Computed values

W$_3$TaB$_4$ (Pm, No. 6) was studied in r²SCAN, where its magnetic moment equals 0.00 μ_B/atom.
Within r²SCAN, AuRbF$_2$ (R-3m, No. 166) is found to have a magnetic moment of 0.00 μ_B/atom.
Within r²SCAN+rVV10, Ti$_3$RbO$_5$N (C2/m, No. 12) is found to have a magnetic moment of 0.00 μ_B/atom.
SbAsOS$_2$ (P2$_1$/c, No. 14) was studied in r²SCAN, where its magnetic moment equals 0.00 μ_B/atom.
Within r²SCAN, Zr$_2$B$_2$P (P-6m2, No. 187) is found to have a magnetic moment of 0.00 μ_B/atom.
MoNbO$_5$Br (Cm, No. 8) was studied in r²SCAN+rVV10, where its magnetic moment equals 0.00 μ_B/atom.
VKF$_3$ (Pm-3m, No. 221) (constrained to the KMgF$_3$ lattice) was studied in r²SCAN, where its magnetic moment equals 0.60 μ_B/atom.
Within DFT-LDA, GaCuTi$_2$ (I4/mmm, No. 139) (constrained to the Ti$_2$CuAl lattice) is found to have a magnetic moment of 0.00 μ_B/atom.
As2O3 (Pnn2) was studied in r²SCAN, where its magnetic moment equals 0.00 μ_B/atom.
Within r²SCAN, NbAlCaBaO$_6$ (F-43m, No. 216) is found to have a magnetic moment of 0.00 μ_B/atom.
Within GGA-PBE, KI$_3$ (P-1, No. 2) is found to have a magnetic moment of 0.00 μ_B/atom.
Zn$_2$Ni$_6$CN (P4/mmm, No. 123) was studied in r²SCAN, where its magnetic moment equals 0.00 μ_B/atom.